{"formula": "AlTaO4", "sg": "I41md", "case": "interstitial H", "xc": "r2SCAN with HSE06 band edges", "transition level above valence band (+1/0) [eV]": 3.65, "transition level below conduction band (+1/0) [eV]": 0.63}
{"formula": "Sr₂CaO₃ (strontium calcium oxide)", "sg": "P3̄m1", "case": "V_O defect, crystallographic site 2d, x/a = 1/3, y/b = 2/3, z/c = 0.85", "xc": "r2SCAN with HSE06 band edges", "remark": "further charges may be stable", "transition level above valence band (+2/+1) [eV]": 2.26, "transition level below conduction band (+2/+1) [eV]": 2.61, "transition level above valence band (+1/0) [eV]": 3.95, "transition level below conduction band (+1/0) [eV]": 0.92}
{"formula": "Ca₄MgSi₂N₆", "sg": "Fddd", "case": "V_Si defect", "xc": "r2SCAN with HSE06 band edges", "transition level above valence band (-1/-2) [eV]": 2.11, "transition level below conduction band (-1/-2) [eV]": 1.54, "transition level above valence band (-2/-3) [eV]": 2.19, "transition level below conduction band (-2/-3) [eV]": 1.45, "transition level above valence band (-3/-4) [eV]": 2.35, "transition level below conduction band (-3/-4) [eV]": 1.29}
{"formula": "orthorhombic AgInS₂", "case": "Mg_In defect", "xc": "HSE06", "remark": "further charges may be stable", "transition level above valence band (+1/-1) [eV]": 0.21, "transition level below conduction band (+1/-1) [eV]": 1.40}
{"formula": "delta-GeS₂", "sg": "I4₁/acd", "case": "Geᵢ defect", "xc": "DD-RSH-CAM", "remark": "further charges may be stable", "transition level above valence band (+2/0) [eV]": 1.93, "transition level below conduction band (+2/0) [eV]": 2.18}
{"formula": "CaGeO₃", "sg": "I4₁/a", "case": "V_Ge defect, 4b site (0, 0.25, 0.62)", "xc": "r2SCAN with HSE06 band edges", "transition level above valence band (-3/-4) [eV]": 3.15, "transition level below conduction band (-3/-4) [eV]": 1.43}
{"formula": "Ba-Zn-Bi compound Ba₂ZnBi₂", "sg": "Ibam", "case": "Zn_Bi defect", "xc": "HSE06", "transition level above valence band (+1/0) [eV]": 0.32, "transition level below conduction band (+1/0) [eV]": 0.23, "transition level above valence band (0/-1) [eV]": 0.43, "transition level below conduction band (0/-1) [eV]": 0.12}
{"formula": "Pb₂NbO₂(SeO₃)₂Cl", "sg": "P2₁", "case": "V_O defect, Wyckoff position 2a (0.33, 0.51, 0.76)", "xc": "DD-RSH-CAM", "remark": "further charges may be stable", "transition level above valence band (+2/0) [eV]": 2.92, "transition level below conduction band (+2/0) [eV]": 1.73}
{"formula": "Zn₃(AsO₄)₂", "sg": "P2₁/c", "case": "V_O defect, 4e site (0.28, 0.64, 0.47)", "xc": "r2SCAN with HSE06 band edges", "remark": "further charges may be stable", "transition level above valence band (+2/0) [eV]": 2.19, "transition level below conduction band (+2/0) [eV]": 2.19}
{"formula": "SrSiO₃", "sg": "P1̄", "case": "Cl_O defect, 2i position, fractional coordinates 0.13, 0.6, 0.06", "xc": "r2SCAN with HSE06 band edges", "transition level above valence band (+1/-1) [eV]": 4.91, "transition level below conduction band (+1/-1) [eV]": 1.28}
{"formula": "CdGeN₂", "sg": "Pna2₁", "case": "V_N defect, Wyckoff position 4a (0.11, 0.16, 0.42)", "xc": "HSE06", "transition level above valence band (+3/+1) [eV]": 0.65, "transition level below conduction band (+3/+1) [eV]": 1.62, "transition level above valence band (+1/0) [eV]": 2.25, "transition level below conduction band (+1/0) [eV]": 0.02}
{"formula": "AgScP₂Se₆", "sg": "P3̄1c", "case": "Cl_Se defect", "xc": "HSE06", "transition level above valence band (+1/0) [eV]": 0.97, "transition level below conduction band (+1/0) [eV]": 1.42, "transition level above valence band (0/-1) [eV]": 0.97, "transition level below conduction band (0/-1) [eV]": 1.41}
{"formula": "Ca₄P₆O₁₉", "sg": "P1̄", "case": "Mg_Ca defect, 2i position, fractional coordinates 0.03, 0.18, 0.15", "xc": "r2SCAN with HSE06 band edges", "transition level above valence band (0/-2) [eV]": 4.70, "transition level below conduction band (0/-2) [eV]": 2.73}
{"formula": "C₂H₉BKN", "sg": "P2₁/c", "case": "V_N defect", "xc": "HSE06", "transition level above valence band (+1/0) [eV]": 1.60, "transition level below conduction band (+1/0) [eV]": 3.42, "transition level above valence band (0/-1) [eV]": 3.33, "transition level below conduction band (0/-1) [eV]": 1.69}
{"formula": "Ba₂LaNbO₆ (barium lanthanum niobium oxide)", "sg": "C2/m", "case": "Zr_La defect", "xc": "r2SCAN with HSE06 band edges", "remark": "further charges may be stable", "transition level above valence band (+2/+1) [eV]": 1.04, "transition level below conduction band (+2/+1) [eV]": 3.54}
{"formula": "ScInS₃ (scandium indium sulfide)", "sg": "Cmc2₁", "case": "Sn_In defect", "xc": "DD-RSH-CAM", "transition level above valence band (+1/-1) [eV]": 2.06, "transition level below conduction band (+1/-1) [eV]": 1.15}
{"formula": "InAsS₃", "sg": "Pnma", "case": "V_In defect", "xc": "HSE06", "remark": "further charges may be stable", "transition level above valence band (+3/-1) [eV]": 0.93, "transition level below conduction band (+3/-1) [eV]": 0.73}
{"formula": "amorphous ZrO2", "case": "interstitial Na, mean over sites", "xc": "HSE06", "remark": "this method failed its lab check; a learned potential made the glass; the carrier often lies away from the defect", "transition level above valence band (+1/0) [eV]": 4.58, "transition level below conduction band (+1/0) [eV]": 0.63}
{"formula": "wurtzite ZnO", "case": "Sc_Zn defect", "xc": "DD-RSH-CAM", "remark": "further charges may be stable", "transition level above valence band (+1/0) [eV]": 3.89, "transition level below conduction band (+1/0) [eV]": 0.03}
{"formula": "zircon (ZrSiO₄)", "case": "V_O–V_Si pair", "xc": "r²SCAN", "remark": "v_O–v_Si can rearrange into a lower defect", "transition level above valence band (-2/-3) [eV]": 4.84}
{"formula": "LaBiCu2O2Se2", "sg": "P4mm", "case": "La vacancy", "xc": "DD-RSH-CAM", "transition level above valence band (0/-1) [eV]": 0.01, "transition level below conduction band (0/-1) [eV]": 1.29, "transition level above valence band (-1/-2) [eV]": 0.04, "transition level below conduction band (-1/-2) [eV]": 1.26, "transition level above valence band (-2/-3) [eV]": 0.09, "transition level below conduction band (-2/-3) [eV]": 1.21}
{"formula": "Ga7AlO12", "sg": "P-1", "case": "Ga vacancy, site 2i at 0.09 0.09 0.7", "xc": "r2SCAN with HSE06 band edges", "transition level above valence band (-2/-3) [eV]": 2.31, "transition level below conduction band (-2/-3) [eV]": 2.07}
{"formula": "Ge₂SiAs₃", "sg": "C2/m", "case": "S_As defect, 4i position, fractional coordinates 0.34, 0, 0.33", "xc": "HSE06", "transition level above valence band (+1/0) [eV]": 1.06, "transition level below conduction band (+1/0) [eV]": 0.04}
{"formula": "monoclinic HfO2", "sg": "P21/c", "case": "W on Hf's site next to interstitial H", "xc": "r²SCAN", "remark": "some electrons of W_Hf–H_i(-2) may be the host's own; some electrons of W_Hf–H_i(-3) may be the host's own", "transition level above valence band (-2/-3) [eV]": 4.36}